DFT results

rev-vdW-DF2 gives cubic rubidium hexabromostannate(IV) a unit cell volume of 1205 Å³ and a number of atoms in the cell of 36.
MACE-MPA-0 (machine-learned potential) gives TaNb2Co6Ga3 (Immm) a unit cell volume of 313.3 Å³ and a number of formula units Z of 2.